DFT results

Formula	Symmetry	Case	Method	Remark	Result
hexagonal BaCu₂Al	P6₃/mmc, No. 194	-	PBEsol	-	elastic modulus C33 76.41 GPa; elastic modulus C44 8.90 GPa; Poisson's ratio (Voigt–Reuss–Hill average) 0.332; speed of sound (longitudinal, polycrystalline) 3.873 km s⁻¹; isotropic aggregate VS 1.942 km s⁻¹; Debye temperature from elastic wave velocities 230.7 K
trigonal ordered Zr₀.₅Ti₀.₅S₂	P-3m1, No. 164	-2.25% biaxial strain in the (0001) plane	r2SCAN+rVV10	-	total energy per atom referenced to zero strain 12.65 meV per atom; avg. in-plane stress (+ = tension) -4.263 GPa
monoclinic C₆H₁₃HgNO₂Se	P2₁, No. 4	-	r2SCAN+rVV10	-	mean Bader charge on nitrogen atoms -1.16 e; mean Bader charge on hydrogen atoms 0.11 e; mean Bader charge on mercury atoms 0.69 e; mean Bader charge on carbon atoms 0.24 e; mean Bader charge on oxygen atoms -1.27 e; mean Bader charge on selenium atoms 0.14 e
monoclinic TaPdTe₂	P2₁/c, No. 14	-	r2SCAN+rVV10	-	abs(CQ) for Ta 971 MHz; highest nuclear quadrupole resonance frequency of tantalum 201 MHz
orthorhombic ordered Ba₀.₅Sr₀.₅ZnO₂	Amm2, No. 38	-	r2SCAN	without LO-TO splitting	top zone-centre optical mode 652 cm^-1
monoclinic RbNa₂PtF₈	P2/m, No. 10	-	r2SCAN	-	net spin moment 0.0 μB per atom
tetragonal CsF₂	I4/mmm, No. 139	-	r2SCAN	-	hull distance 0.0 meV per atom; cohesive energy 2.86 eV per atom; crystal density 4.11 g cm⁻³
Mn2PtAl	I-4m2	-	r2SCAN	-	density of states at the Fermi level with spin-orbit coupling 0.44 per eV per atom; SOC-corrected cohesive energy 4.42 eV per atom